When CaGeI4 (C2/m, No. 12) is calculated with r²SCAN+rVV10, the average distance from the I site to its 3 nearest neighbors is 3.065 angstrom.